| Formula | Symmetry | Theory | Remark | Energy of mixing from Pb2SnSSe2 and Pb2SnSTe2 in the I4/mmm structure [meV/atom] |
|---|---|---|---|---|
| Pb₄S₂Se₃Sn₂Te | No. 38 | r²SCAN | doubtful: the cell and its end members may not have kept one structure | 7.369 |